{"formula": "ordered In0.25Al0.75Bi", "sg": "Cm, No. 8", "xc": "GAM", "remark": "without LO-TO splitting", "highest zone-center phonon frequency [cm⁻¹]": 259}
{"formula": "K3Mg2BiO6", "sg": "C2/m, No. 12", "xc": "MACE-MPA-0 (machine-learned potential)", "remark": "without LO-TO splitting", "highest zone-center phonon frequency [cm⁻¹]": 529}
{"formula": "YNi3Ga2", "sg": "P6/mmm", "xc": "r2SCAN", "remark": "without LO-TO splitting", "highest zone-center phonon frequency [cm⁻¹]": 291}
{"formula": "B2AsN", "sg": "P-4m2, No. 115", "case": "(001)-plane biaxial strain: +1.5%", "xc": "MACE-MPA-0 (machine-learned potential)", "remark": "doubtful: it relaxed to a cell whose proportions differ from the given one's by over 8%; without LO-TO splitting", "highest zone-center phonon frequency [cm⁻¹]": 770}
{"formula": "Pd3Au4", "sg": "Immm", "xc": "PBEsol", "remark": "without LO-TO splitting", "highest zone-center phonon frequency [cm⁻¹]": 188}
{"formula": "Ti2Se", "sg": "P63/mmc", "case": "on the lattice of Zr2Se", "xc": "HSE06", "remark": "without LO-TO splitting", "highest zone-center phonon frequency [cm⁻¹]": 241}
{"formula": "Ag2GaBSe4", "sg": "I-4, No. 82", "xc": "HSE06", "remark": "without LO-TO splitting", "highest zone-center phonon frequency [cm⁻¹]": 562}
{"formula": "Ru2AgCu3", "sg": "Amm2, No. 38", "case": "pressurized to 3 GPa", "xc": "PET-OMat-S (machine-learned potential)", "remark": "without LO-TO splitting", "highest zone-center phonon frequency [cm⁻¹]": 234}
{"formula": "Mn2GeTe2F2", "sg": "P-4m2, No. 115", "xc": "r2SCAN", "remark": "has imaginary modes; without LO-TO splitting", "highest zone-center phonon frequency [cm⁻¹]": 290}
{"formula": "HfTaAl2", "sg": "Cmmm, No. 65", "case": "in the TiTaAl2 lattice", "xc": "SevenNet-0 (machine-learned potential)", "remark": "without LO-TO splitting", "highest zone-center phonon frequency [cm⁻¹]": 345}
{"formula": "SrPdGa", "sg": "P-6m2, No. 187", "xc": "SevenNet-l3i5 (machine-learned potential)", "remark": "without LO-TO splitting", "highest zone-center phonon frequency [cm⁻¹]": 167}
{"formula": "NiMn2TiO6", "sg": "R3", "xc": "PBEsol", "remark": "without LO-TO splitting", "highest zone-center phonon frequency [cm⁻¹]": 629}